Computed values

BaCu3O4 (barium copper oxide) in Cmmm, uniaxial strain ε = -0.75% along [100] by PBEsol+DMFT → linear specific heat coefficient γ 21.976 mJ/(mol K²)
V2S3Se in Pm by PBEsol+DMFT → linear specific heat coefficient γ 25.620 mJ/(mol K²)